{"compound": "Pb3GeO5", "space_group": "P2_1", "system": "fluorine dopant on an oxygen site (FO), 2a site, fractional coordinates 0.12, 0.69, 0.89, growth limit where the defect forms most readily", "method": "r2SCAN with HSE06 band edges", "formation energy for EF in the middle of the band gap [eV]": -0.04}
{"compound": "Rb3PdH5", "space_group": "P4/mbm", "system": "vacancy on the hydrogen sublattice (VH), 2b site (0, 0, 0.5), in equilibrium with the compound's decomposition products", "method": "r2SCAN with HSE06 band edges", "remark": "further charges may be stable", "formation energy for EF in the middle of the band gap [eV]": -0.07}